r2SCAN meta-GGA run on Sc2Re2B2C [C2/m, monoclinic] finished: G-modulus = 123 GPa, modulus of elasticity = 311 GPa